First-principles data

Within r²SCAN + spin-orbit coupling, Ag2CdSSnTe3 in Cm, #8 (remark: The undoped crystal's own electrons and holes change the coefficient by 10 μV/K or more up to 10¹⁸ per cm³ at 300 K, up to 10¹⁹ at 600 K and up to 10²⁰ at 900 K, and the second set's often at heavier doping and lower temperature too. Those values, of which some even have their sign reversed, hang on the gap, and on giving electrons and holes the same relaxation time. r2SCAN usually makes a gap too narrow. HSE06 gives these bands a gap of 0.57 eV) is found to have a thermopower S at 300 K (undoped, direction of third-highest electrical conductivity) of -326 μV/K, a thermopower S at 600 K (undoped, direction of third-highest electrical conductivity) of -227 μV/K and a thermopower S at 900 K (undoped, direction of third-highest electrical conductivity) of -204 μV/K.
C2LaRh in P41, #76 was studied in r²SCAN + spin-orbit coupling (remark: The undoped crystal's own electrons and holes change the coefficient by 10 μV/K or more up to 10²⁰ per cm³ at 300 K, up to 10²⁰ at 600 K and up to 10²¹ at 900 K, and the second set's often at heavier doping and lower temperature too. Those values hang on the gap, and on giving electrons and holes the same relaxation time. r2SCAN can close a real gap. HSE06 gives these bands a gap of 0.19 eV), where its 300 K thermoelectric power (TEP) without doping equals 34 μV/K, its 600 K thermoelectric power (TEP) without doping equals 28 μV/K and its 900 K thermoelectric power (TEP) without doping equals 19 μV/K.
Within HSE06 + spin-orbit coupling, orthorhombic CuS in Cmcm is found to have a Seebeck coefficient along a at zero doping and T = 300 K of 5 μV/K, a Seebeck coefficient along a at zero doping and T = 600 K of 10 μV/K, a Seebeck coefficient along a at zero doping and T = 900 K of 16 μV/K, a b-axis Seebeck coefficient αb (undoped, T = 300 K) of 5 μV/K, a b-axis Seebeck coefficient αb (undoped, T = 600 K) of 10 μV/K and a b-axis Seebeck coefficient αb (undoped, T = 900 K) of 16 μV/K.
Within r²SCAN + spin-orbit coupling, GeSe2 (germanium diselenide) in Ibam, #72 (remark: The undoped crystal's own electrons and holes change the coefficient by 10 μV/K or more up to 10¹⁸ per cm³ at 900 K, and the second set's often at heavier doping and lower temperature too. Those values hang on the gap, and on giving electrons and holes the same relaxation time. r2SCAN usually makes a gap too narrow. HSE06 gives these bands a gap of 1.71 eV) is found to have a Seebeck coefficient along a at zero doping and T = 600 K of -381 μV/K, a Seebeck coefficient along a at zero doping and T = 900 K of -292 μV/K, a b-axis Seebeck coefficient αb (undoped, T = 600 K) of -578 μV/K, a b-axis Seebeck coefficient αb (undoped, T = 900 K) of -469 μV/K, a thermopower S (undoped, c direction, 600 K) of -499 μV/K and a thermopower S (undoped, c direction, 900 K) of -359 μV/K.
Within HSE06 + spin-orbit coupling, Janus SSeSn in P3m1, #156 is found to have a Seebeck coefficient along a at zero doping and T = 900 K of -504 μV/K and a thermopower S (undoped, c direction, 900 K) of -567 μV/K.
Cu3SSe2TaTe in Cm, #8 was studied in r²SCAN + spin-orbit coupling, where its intrinsic S(900 K) along the σ_max axis equals 256 μV/K, its intrinsic thermopower along the second most conductive direction at 900 K equals 162 μV/K and its thermopower S at 900 K (undoped, direction of third-highest electrical conductivity) equals 255 μV/K.
Within HSE06 + spin-orbit coupling, AsGePZn in I212121, #24 is found to have a Seebeck coefficient along a at zero doping and T = 900 K of -182 μV/K, a b-axis Seebeck coefficient αb (undoped, T = 900 K) of -184 μV/K and a thermopower S (undoped, c direction, 900 K) of -188 μV/K.
Within r²SCAN + spin-orbit coupling, NaPdPS4 in I4/mcm (remark: The undoped crystal's own electrons and holes change the coefficient by 10 μV/K or more up to 10¹⁸ per cm³ at 900 K, and the second set's often at heavier doping and lower temperature too. Those values hang on the gap, and on giving electrons and holes the same relaxation time. r2SCAN usually makes a gap too narrow. HSE06 gives these bands a gap of 2.25 eV) is found to have a Seebeck coefficient along a at zero doping and T = 900 K of -387 μV/K and a thermopower S (undoped, c direction, 900 K) of -506 μV/K.
Within HSE06 + spin-orbit coupling, hexagonal rubidium antimonide is found to have a 600 K thermoelectric power (TEP) without doping of -408 μV/K and a 900 K thermoelectric power (TEP) without doping of -276 μV/K.
Within HSE06 + spin-orbit coupling, MgSb2Se4 in C2/m is found to have a 600 K thermoelectric power (TEP) without doping of -426 μV/K and a 900 K thermoelectric power (TEP) without doping of -300 μV/K.
Se6Sn2Te in C2/m, #12 was studied in HSE06 + spin-orbit coupling, where its intrinsic S(300 K) along the σ_max axis equals -506 μV/K, its intrinsic S(600 K) along the σ_max axis equals -274 μV/K, its intrinsic S(900 K) along the σ_max axis equals -189 μV/K, its intrinsic thermopower along the second most conductive direction at 300 K equals 262 μV/K, its intrinsic thermopower along the second most conductive direction at 600 K equals 88 μV/K and its intrinsic thermopower along the second most conductive direction at 900 K equals 33 μV/K.
Within r²SCAN + spin-orbit coupling, Bi4Se7Si in P-3m1, #164 (remark: The undoped crystal's own electrons and holes change the coefficient by 10 μV/K or more up to 10¹⁹ per cm³ at 300 K, up to 10²⁰ at 600 K and up to 10²¹ at 900 K, and the second set's often at heavier doping and lower temperature too. Those values, of which some even have their sign reversed, hang on the gap, and on giving electrons and holes the same relaxation time. r2SCAN usually makes a gap too narrow. HSE06 gives these bands a gap of 0.22 eV) is found to have a Seebeck coefficient along a at zero doping and T = 300 K of -138 μV/K, a Seebeck coefficient along a at zero doping and T = 600 K of -99 μV/K and a Seebeck coefficient along a at zero doping and T = 900 K of -97 μV/K.
BiCo2GaNb2 in I-42d, #122 was studied in r²SCAN + spin-orbit coupling (remark: The undoped crystal's own electrons and holes change the coefficient by 10 μV/K or more up to 10¹⁹ per cm³ at 900 K, and the second set's often at heavier doping and lower temperature too. Those values hang on the gap, and on giving electrons and holes the same relaxation time. HSE06 gives these bands a gap of 1.25 eV), where its 600 K thermoelectric power (TEP) without doping equals -34 μV/K and its 900 K thermoelectric power (TEP) without doping equals -112 μV/K.
PrSF in P4/nmm was studied in r²SCAN + spin-orbit coupling, where its Seebeck coefficient along a at zero doping and T = 900 K equals -464 μV/K and its thermopower S (undoped, c direction, 900 K) equals -543 μV/K.
Within r²SCAN + spin-orbit coupling, ordered CdTe0.5Se0.5 in I-42d, #122 (remark: The undoped crystal's own electrons and holes change the coefficient by 10 μV/K or more up to 10¹⁸ per cm³ at 900 K, and the second set's often at heavier doping and lower temperature too. Those values hang on the gap, and on giving electrons and holes the same relaxation time. r2SCAN usually makes a gap too narrow. HSE06 gives these bands a gap of 1.27 eV) is found to have a Seebeck coefficient along a at zero doping and T = 600 K of -576 μV/K, a Seebeck coefficient along a at zero doping and T = 900 K of -383 μV/K, a thermopower S (undoped, c direction, 600 K) of -568 μV/K and a thermopower S (undoped, c direction, 900 K) of -376 μV/K.
Within HSE06 + spin-orbit coupling, GeHgS in P3m1, #156 is found to have a 600 K thermoelectric power (TEP) without doping of -259 μV/K and a 900 K thermoelectric power (TEP) without doping of -176 μV/K.
guanajuatite (bismuth selenide) was studied in HSE06 + spin-orbit coupling, where its Seebeck coefficient along a at zero doping and T = 600 K equals -666 μV/K, its Seebeck coefficient along a at zero doping and T = 900 K equals -430 μV/K, its b-axis Seebeck coefficient αb (undoped, T = 600 K) equals -290 μV/K, its b-axis Seebeck coefficient αb (undoped, T = 900 K) equals -214 μV/K, its thermopower S (undoped, c direction, 600 K) equals -294 μV/K and its thermopower S (undoped, c direction, 900 K) equals -207 μV/K.
Bi2Cu2O2SSe in P4mm, #99 was studied in HSE06 + spin-orbit coupling, where its Seebeck coefficient along a at zero doping and T = 600 K equals -362 μV/K, its Seebeck coefficient along a at zero doping and T = 900 K equals -286 μV/K, its thermopower S (undoped, c direction, 600 K) equals -360 μV/K and its thermopower S (undoped, c direction, 900 K) equals -254 μV/K.
Within HSE06 + spin-orbit coupling, ordered BaAgSb0.5P0.5 in P-6m2, #187 is found to have a 300 K thermoelectric power (TEP) without doping of 219 μV/K, a 600 K thermoelectric power (TEP) without doping of 89 μV/K and a 900 K thermoelectric power (TEP) without doping of 57 μV/K.
Within HSE06 + spin-orbit coupling, SrSi2 in P4332 is found to have a 300 K thermoelectric power (TEP) without doping of 110 μV/K, a 600 K thermoelectric power (TEP) without doping of 93 μV/K and a 900 K thermoelectric power (TEP) without doping of 85 μV/K.
Cu2InAlTe4 in I-42m was studied in r²SCAN + spin-orbit coupling (remark: The undoped crystal's own electrons and holes change the coefficient by 10 μV/K or more up to 10¹⁸ per cm³ at 600 K and up to 10¹⁹ at 900 K, and the second set's often at heavier doping and lower temperature too. Those values, of which some even have their sign reversed, hang on the gap, and on giving electrons and holes the same relaxation time. r2SCAN usually makes a gap too narrow. HSE06 gives these bands a gap of 1.00 eV), where its Seebeck coefficient along a at zero doping and T = 300 K equals -420 μV/K, its Seebeck coefficient along a at zero doping and T = 600 K equals -247 μV/K, its Seebeck coefficient along a at zero doping and T = 900 K equals -182 μV/K, its thermopower S (undoped, c direction, 300 K) equals -229 μV/K, its thermopower S (undoped, c direction, 600 K) equals -108 μV/K and its thermopower S (undoped, c direction, 900 K) equals -43 μV/K.
MoO6Sb2 in P-1, #2 was studied in r²SCAN + spin-orbit coupling, where its 900 K thermoelectric power (TEP) without doping equals -288 μV/K.
Within r²SCAN + spin-orbit coupling, Ge3SeTe2 in P3m1, #156 (remark: The undoped crystal's own electrons and holes change the coefficient by 10 μV/K or more up to 10¹⁸ per cm³ at 600 K and up to 10¹⁹ at 900 K, and the second set's often at heavier doping and lower temperature too. Those values, of which some even have their sign reversed, hang on the gap, and on giving electrons and holes the same relaxation time. r2SCAN usually makes a gap too narrow. HSE06 gives these bands a gap of 0.57 eV) is found to have a 600 K thermoelectric power (TEP) without doping of -120 μV/K and a 900 K thermoelectric power (TEP) without doping of -103 μV/K.
Within HSE06 + spin-orbit coupling, BiCaSe4Y in P2/m, #10 is found to have an intrinsic S(900 K) along the σ_max axis of -480 μV/K, an intrinsic thermopower along the second most conductive direction at 900 K of -370 μV/K and a thermopower S at 900 K (undoped, direction of third-highest electrical conductivity) of 950 μV/K.
AuBaNSr in Cmcm, #63 was studied in r²SCAN + spin-orbit coupling (remark: The undoped crystal's own electrons and holes change the coefficient by 10 μV/K or more up to 10¹⁹ per cm³ at 300 K, up to 10²⁰ at 600 K and up to 10²¹ at 900 K, and the second set's often at heavier doping and lower temperature too. Those values, of which some even have their sign reversed, hang on the gap, and on giving electrons and holes the same relaxation time. r2SCAN usually makes a gap too narrow), where its 600 K thermoelectric power (TEP) without doping equals -57 μV/K and its 900 K thermoelectric power (TEP) without doping equals -92 μV/K.
Ag2Ba2F2STe in P4mm, #99 was studied in r²SCAN + spin-orbit coupling, where its 900 K thermoelectric power (TEP) without doping equals -378 μV/K.
Within r²SCAN + spin-orbit coupling, perovskite strontium tantalum oxynitride in I4/mcm, #140 (remark: The undoped crystal's own electrons and holes change the coefficient by 10 μV/K or more up to 10¹⁸ per cm³ at 900 K, and the second set's often at heavier doping and lower temperature too. Those values hang on the gap, and on giving electrons and holes the same relaxation time. r2SCAN usually makes a gap too narrow. HSE06 gives these bands a gap of 1.94 eV) is found to have a 600 K thermoelectric power (TEP) without doping of 94 μV/K and a 900 K thermoelectric power (TEP) without doping of 25 μV/K.
S3Sb3Se in P-1, #2 was studied in r²SCAN + spin-orbit coupling (remark: The undoped crystal's own electrons and holes change the coefficient by 10 μV/K or more up to 10²¹ per cm³ at 300 K, up to 10²¹ at 600 K and up to 10²¹ at 900 K, and the second set's often at heavier doping and lower temperature too. Those values, of which some even have their sign reversed, hang on the overlap, and on giving electrons and holes the same relaxation time. r2SCAN can close a real gap. HSE06 gives these bands no gap), where its intrinsic S(300 K) along the σ_max axis equals -4 μV/K, its intrinsic S(600 K) along the σ_max axis equals -8 μV/K, its intrinsic S(900 K) along the σ_max axis equals -11 μV/K, its intrinsic thermopower along the second most conductive direction at 300 K equals 30 μV/K, its intrinsic thermopower along the second most conductive direction at 600 K equals 52 μV/K and its intrinsic thermopower along the second most conductive direction at 900 K equals 64 μV/K.
ClErH in R-3m, #166 was studied in HSE06, where its 300 K thermoelectric power (TEP) without doping equals -22 μV/K, its 600 K thermoelectric power (TEP) without doping equals -30 μV/K and its 900 K thermoelectric power (TEP) without doping equals -33 μV/K.
ordered CuGaTe0.5S1.5 in C2, #5 was studied in HSE06 + spin-orbit coupling, where its 900 K thermoelectric power (TEP) without doping equals -618 μV/K.
ordered Hg0.5Zn0.5Se in P-4m2, #115 was studied in HSE06 + spin-orbit coupling, where its Seebeck coefficient along a at zero doping and T = 600 K equals -518 μV/K, its Seebeck coefficient along a at zero doping and T = 900 K equals -347 μV/K, its thermopower S (undoped, c direction, 600 K) equals -537 μV/K and its thermopower S (undoped, c direction, 900 K) equals -350 μV/K.
Within r²SCAN + spin-orbit coupling, Ag3LiO2 in Ibam, #72 (remark: The undoped crystal's own electrons and holes change the coefficient by 10 μV/K or more up to 10¹⁸ per cm³ at 900 K, and the second set's often at heavier doping and lower temperature too. Those values hang on the gap, and on giving electrons and holes the same relaxation time. r2SCAN usually makes a gap too narrow. HSE06 gives these bands a gap of 1.83 eV) is found to have a 600 K thermoelectric power (TEP) without doping of -11 μV/K and a 900 K thermoelectric power (TEP) without doping of -142 μV/K.